Calculated properties

## monoclinic CaZr(AsO₄)₂ (space group C2/m)
r2SCAN results
conduction-band effective mass: 0.98 mₑ

## half-Heusler ScPtSb
r2SCAN results
conduction-band effective mass: 1.10 mₑ

## Y6WS12 (space group R-3), -2.4% biaxial strain in the (0001) plane
r2SCAN results
conduction-band effective mass: 0.78 mₑ

## monoclinic LaO(OH) (lanthanum oxyhydroxide) (space group P2₁/m)
r2SCAN results
conduction-band effective mass: 0.59 mₑ

## monoclinic Ca₂Zn₂SeTe₃ (space group Cm)
r2SCAN results
conduction-band effective mass: 0.27 mₑ

## C20H25NO5 (space group P1)
r²SCAN+rVV10 results
conduction-band effective mass: 6.10 mₑ

## Ra2SeS (space group R-3m)
r²SCAN+rVV10 results
conduction-band effective mass: 0.45 mₑ

## HfTaMoO6 (space group P-31c)
r²SCAN+U results
conduction-band effective mass: 1.30 mₑ

## orthorhombic CaY₂H₈ (space group Immm)
r2SCAN results
conduction-band effective mass: 0.81 mₑ

## hexagonal Ca₇H₁₂Cl₂ (space group P6̄)
r2SCAN results
conduction-band effective mass: 3.90 mₑ

## DyFeO3 (space group Pnma)
r²SCAN+U results
conduction-band effective mass: 3.70 mₑ

## rhombohedral YOCl (yttrium oxychloride) (space group R3̄m)
LDA results
conduction-band effective mass: 1.29 mₑ

## tetragonal Li₂Nb₂FeRuPb₂ (space group P4̄m2), m/n superlattice, m = 1, n = 1
BEEF-vdW results
remark: doubtful
conduction-band effective mass: 0.44 mₑ

## Li4WO5 (space group P-1)
r2SCAN results
conduction-band effective mass: 3.40 mₑ

## monoclinic HgZnSe₂ (space group Cm)
r²SCAN+rVV10 results
conduction-band effective mass: 0.06 mₑ

## GaB4As3PSb (space group P1)
PBEsol results
remark: doubtful
conduction-band effective mass: 0.30 mₑ

## orthorhombic Li₄VN₃ (space group Ibca)
r2SCAN results
conduction-band effective mass: 1.60 mₑ

## orthorhombic CO₂ (carbon dioxide) (space group Pbcn), at a pressure of 4 GPa
HSE06+D3 results
conduction-band effective mass: 0.74 mₑ

## monoclinic Cs₂Tl₂IrO₄ (space group C2/m)
r²SCAN+rVV10 results
conduction-band effective mass: 10.00 mₑ

## triclinic C₁₄H₁₂Br₄ (space group P1̄)
r²SCAN+D3(BJ)-ATM results
conduction-band effective mass: 1.05 mₑ

## β-strontium imide
r2SCAN results
conduction-band effective mass: 0.65 mₑ

## orthorhombic Mg₅Se₃Te₂ (space group Imm2)
r2SCAN results
conduction-band effective mass: 0.21 mₑ

## rhombohedral Zn₂Al₃GaO₈ (space group R3̄m)
r2SCAN results
conduction-band effective mass: 0.34 mₑ

## rhombohedral Ba₂MnTiO₆ (space group R3̄m)
r²SCAN+U results
conduction-band effective mass: 14.00 mₑ

## tetragonal SrCaFe₂As₂F₂ (space group P4mm)
r2SCAN results
conduction-band effective mass: 2.40 mₑ

## C8H7ClO2Ru (space group P-1), +2% biaxial strain in the (001) plane
rVV10 results
remark: doubtful: the cell isn't fully relaxed
conduction-band effective mass: 2.89 mₑ

## rhombohedral Na₄SrF₆ (space group R3̄c)
r2SCAN results
conduction-band effective mass: 0.67 mₑ

## trigonal MgCd₄ZnTe₆ (space group P3m1)
PBEsol results
conduction-band effective mass: 0.08 mₑ

## tetragonal Zn₂GaPN₄ (space group I4̄)
HSE06 results
conduction-band effective mass: 0.31 mₑ

## trigonal CsKSeS (space group P3m1)
r²SCAN+rVV10 results
conduction-band effective mass: 0.45 mₑ

## Tl2MgO4 (space group Imma)
r2SCAN results
conduction-band effective mass: 0.17 mₑ

## LiNiF4 (space group C2/m)
r²SCAN+U results
conduction-band effective mass: 1.80 mₑ